DFT results

Compound & Symmetry & System & Functional & Remark & Result & experimental value \\
\hline
Ba4Mg2AsO5 & P1 & far pair & PET-OMat-S (machine-learned potential) & - & interaction energy of the pair (negative for attraction) -2.637 eV & - \\
Si (001) with an Y3Si5 overlayer, with interfacial Ti & - & - & r2SCAN with HSE06 band edges & this method failed its lab check & electron barrier 0.24 eV; hole barrier 0.88 eV & - \\
monoclinic CrP2RbSe7 & C2, monoclinic & - & r2SCAN+rVV10 shifted to the HSE06 gap & - & refractive index at long wavelengths 2.53; electronic permittivity 6.39; refractive index at 589 nm 2.82; birefringence at long wavelengths 0.230; birefringence at 589 nm 0.381; onset of direct absorption at 1 per μm 2.47 eV & - \\
rhombohedral BrF6Rb & R-3m, rhombohedral & - & DFT-r2SCAN & has imaginary modes & most imaginary phonon frequency -39 cm-1; highest phonon frequency 601 cm-1; highest longitudinal phonon frequency at gamma 600 cm-1 & - \\
GeSe1−xTex (x = 0.25) & Pnma, orthorhombic & random solid solution & DFT-HSE06 & - & gaps to the conduction edge at other points (near k = (0, 0.31, 0.23)) 1.41 eV; gaps to the conduction edge at other points (near k = (0, 0.38, 0)) 1.42 eV; gaps to the conduction edge at other points (zone-boundary point k = (0, 0.5, 0)) 1.58 eV; gaps to the conduction edge at other points (near k = (0, 0, 0.47)) 1.69 eV & - \\
Pd8Sn2As & P4/mmm & - & DFT-r2SCAN & - & volume 16.1 Å³/atom & - \\
tetragonal Bi3O2S3 & I4/mmm, tetragonal & point defect Cl_O, at the chemical potential limit most favorable to the defect & r2SCAN+rVV10 with HSE06 band edges & further charges may be stable & formation energy with Fermi level at valence band top (charge 0) 2.25 eV & - \\
hexagonal BaInPt2(11-20) surface & P63/mmc, hexagonal & 11.6 Å thin film & DFT-PBEsol & - & surface energy 0.94 J/m2 & - \\
orthorhombic As4Ca3In2 & Pnnm, orthorhombic & point defect As_In & r2SCAN+rVV10 with HSE06 band edges & further charges may be stable & unpaired electrons (charge +1) 1; unpaired electrons (charge 0) 0.00; unpaired electrons (charge -2) 0.00 & - \\
LaYAg2 & P4/mmm & - & DFT-r2SCAN & - & reflectance (450 nm) 49 %; reflectance (550 nm) 45 %; reflectance (633 nm) 54 %; reflectance (650 nm) 55 % & - \\
junction between Si1−xGex (x = 0.0625) and Si1−xGex (x = 0.34375), pseudomorphic on Si0.96875Sn0.03125(001) & - & - & HSE06 + SOC & - & electron barrier from the first layer into the second 0.166 eV; hole barrier from the first layer into the second -0.251 eV; calculated first layer's gap 1.04 eV; calculated second layer's gap 0.951 eV & - \\
LuTe3 & Cmcm & electrons & r2SCAN + SOC & The undoped crystal's own electrons and holes change the coefficient by 10 μV/K or more up to 10²¹ per cm³ at 300 K, up to 10²¹ at 600 K and up to 10²¹ at 900 K, and the second set's often at heavier doping and lower temperature too. Those values hang on the overlap, and on giving electrons and holes the same relaxation time. r2SCAN can close a real gap & Seebeck coefficient at 600 K (doping 1e+18 per cm³) -7 μV/K; Seebeck coefficient at 600 K (doping 1e+19 per cm³) -7 μV/K; Seebeck coefficient at 600 K (doping 1e+20 per cm³) -7 μV/K & - \\
orthorhombic Fe5RuV6 & Immm, orthorhombic & - & DFT-r2SCAN & - & resistivity times mean free path along worst axis 12.3 ×10⁻¹⁶ Ω m²; spin polarisation of current 19 % & - \\
orthorhombic Mn2N3Na & Cmc21, orthorhombic & - & DFT-r2SCAN & - & calculated band gap 0.00 eV & - \\
β-CuI & P-3m1, trigonal & - & r2SCAN+rVV10 & - & hole mass (in the ab plane) 2.0 m_e; hole mass (along c) 3.0 m_e & CuI (F-43m): hole mass 1.4 m_e (from emission band temperature shift, exciton-electron collision emission) \\
rhombohedral Bi3Fe3O12SrTi & R3, rhombohedral & - & DFT-HSE06 & - & calculated band gap with spin-orbit coupling 3.45 eV & - \\
GaN with an amorphous Dy0.6Zr0.4O1.7 overlayer & - & - & r2SCAN with hybrid band edges & a learned potential made the glass; this method failed a lab check: barrier for electrons; 4f levels left out & electron barrier 1.304 eV & - \\
MnFe14Si & Cmmm & +2.25% uniaxial strain along [100] & DFT-r2SCAN & - & magnetic moment 2.27 μB/atom & - \\
B2 CdTm & - & - & rev-vdW-DF2 & - & elastic constant C33 84.7 GPa; elastic constant C44 47.6 GPa; elastic constant C66 47.6 GPa & - \\
Rb3CeNp2S6 & C2/m & - & r2SCAN+rVV10 & - & volume 28.9 Å³/atom & - \\
cubic F6Fr2PdTl & Fm-3m, cubic & - & DFT-r2SCAN & - & electron effective mass 0.87 m_e & - \\
monoclinic CaCs2SSe3Zn2 & Cm, monoclinic & - & DFT-PBEsol & - & volume 27.9 Å³/atom & - \\
monoclinic GaPd8Pt2(5 1 -1) surface & C2/m, monoclinic & - & DFT-r2SCAN & - & work function 5.20 eV & - \\
tetragonal AlAs2B & P-4m2, tetragonal & (001)-plane biaxial strain: -0.75% & PBEsol+D3(BJ) & - & calculated smallest direct gap 0.368 eV & - \\
monoclinic CH4LiN3 & P21/c, monoclinic & 300 K & r2SCAN+rVV10 & - & lattice thermal conductivity 3.6 W/(m K); isotopically pure lattice thermal conductivity 3.6 W/(m K); lattice thermal conductivity in 100 nm grains 3.0 W/(m K); isochoric heat capacity 2.19 MJ/(m³ K) & - \\
tetragonal In15Mg4Sr & P4/mmm, tetragonal & - & DFT-r2SCAN & - & formation energy -0.13 eV/atom & - \\
monoclinic Br6I2K3U & C2/m, monoclinic & - & r2SCAN+U & - & magnetisation 0.023 T & - \\
Cu2HgSiSe1.5S2.5 & Pmn21, orthorhombic & random solid solution & DFT-r2SCAN & - & formation energy -0.44 eV/atom & - \\
hexagonal AlPt2Y(10-10) surface & P63/mmc, hexagonal & 7.5 Å thin film & MVS & - & work function 3.59 eV & - \\
rhombohedral BaNiRhZn & R3m, rhombohedral & - & DFT-r2SCAN & - & plasma frequency 3.84 eV; rms Fermi velocity 4.80 ×10⁵ m/s; resistivity times mean free path 17.5 ×10⁻¹⁶ Ω m²; lowest plasma frequency 2.12 eV; highest plasma frequency 4.46 eV; resistivity times mean free path along best axis 13.1 ×10⁻¹⁶ Ω m² & - \\
MgTa2O6 & P42/mnm & W on Ta's site & DD-RSH-CAM & - & transition level above valence band (+1/0) 3.50 eV; transition level below conduction band (+1/0) 2.06 eV; transition level above valence band (-2/-3) 5.51 eV & - \\
CdI2-type NiO2 & - & - & DFT (LDA) & - & bulk modulus 103 GPa & - \\